First-principles data

tetragonal Ti7Ni3 intermetallic [P4/mmm, tetragonal], double counting: fixed, bands: r2scan, kelvin: 600
functional: r2SCAN+DMFT at 600 K with a fixed double counting
magnetic ions' share of the states at the poorer edge of the gap by DMFT, taken as 0 if there is no gap or a wide band sets it: 0.00 %

hexagonal LaCo4Ru intermetallic [P-6m2, hexagonal], double counting: fixed, bands: r2scan, kelvin: 600
functional: r2SCAN+DMFT at 600 K with a fixed double counting
magnetic ions' share of the states at the poorer edge of the gap by DMFT, taken as 0 if there is no gap or a wide band sets it: 0.00 %

CuV2S4 [Fd-3m], double counting: fixed, bands: r2scan, kelvin: 600
functional: r2SCAN+DMFT at 600 K with a fixed double counting
magnetic ions' share of the states at the poorer edge of the gap by DMFT, taken as 0 if there is no gap or a wide band sets it: 0.00 %

tetragonal MnFeAl4 intermetallic [P4/mmm, tetragonal], double counting: fixed, kelvin: 600
functional: r2SCAN+DMFT at 600 K with a fixed double counting
magnetic ions' share of the states at the poorer edge of the gap by DMFT, taken as 0 if there is no gap or a wide band sets it: 0.00 %

orthorhombic ZrVMo intermetallic [Imma, orthorhombic]
functional: r2SCAN+DMFT at 600 K with a fixed double counting
magnetic ions' share of the states at the poorer edge of the gap by DMFT, taken as 0 if there is no gap or a wide band sets it: 0.00 %

orthorhombic yttrium ruthenium germanide Y3RuGe2 [Pnma, orthorhombic]
functional: r2SCAN+DMFT at 600 K with a fixed double counting
magnetic ions' share of the states at the poorer edge of the gap by DMFT, taken as 0 if there is no gap or a wide band sets it: 0.00 %

cubic nickel palladium hydride Ni3PdH [Pm-3m, cubic], double counting: fixed, kelvin: 600
functional: PBEsol+DMFT at 600 K with a fixed double counting
magnetic ions' share of the states at the poorer edge of the gap by DMFT, taken as 0 if there is no gap or a wide band sets it: 0.00 %

orthorhombic strontium ruthenium niobium oxide Sr4RuNbO8 [Cmmm, orthorhombic]
functional: PBEsol+DMFT at 600 K
magnetic ions' share of the states at the poorer edge of the gap by DMFT, taken as 0 if there is no gap or a wide band sets it: 73 %

cubic barium technetium oxide BaTcO3 [Pm-3m, cubic], double counting: following, bands: r2scan, kelvin: 600
functional: r2SCAN+DMFT at 600 K
magnetic ions' share of the states at the poorer edge of the gap by DMFT, taken as 0 if there is no gap or a wide band sets it: 69 %

monoclinic MnSn(PO4)2 [P21/m, monoclinic]
functional: PBEsol+DMFT at 600 K
magnetic ions' share of the states at the poorer edge of the gap by DMFT, taken as 0 if there is no gap or a wide band sets it: 2 %

monoclinic Cr5Te8
functional: PBEsol+DMFT at 600 K with a fixed double counting
magnetic ions' share of the states at the poorer edge of the gap by DMFT, taken as 0 if there is no gap or a wide band sets it: 0.00 %

rhombohedral NaTi(CN2)2 [R-3m, rhombohedral]
functional: PBEsol+DMFT at 600 K with a fixed double counting
magnetic ions' share of the states at the poorer edge of the gap by DMFT, taken as 0 if there is no gap or a wide band sets it: 0.00 %